Simulation summary

crystal; symmetry; theory; result
monoclinic LaAlTeSe; Pm, #6; HSE06; unit-cell volume (Z = 3) 324.5 Å³
Ni3Sn-type lanthanum trialuminide; P63/mmc, #194; SCAN; "conventional cell volume 177.8 Å³; number of formula units Z 2"
CeC2; I4/mmm; r²SCAN; "cell volume V 89.42 Å³; number of atoms in the cell 6; volume per atom 14.90 Å³"
tetragonal Pb5S3Te2; I-4m2, #119; rVV10; "volume of the unit cell 718.9 Å³; number of atoms in the cell 20"
Ca3IrC4; C2/m; r²SCAN; "unit cell volume 258.2 Å³; number of atoms in the cell 16"
monoclinic AlTeI; P21/m, #11; r2SCAN+rVV10; "volume of the unit cell 219.1 Å³; number of formula units Z 2"
orthorhombic AgCoNi2; Imm2, #44; PBEsol; volume of the unit cell (Z = 2) 96.23 Å³
trigonal Mg10N; P-3m1, #164; r²SCAN; cell volume V (22 atoms) 453.9 Å³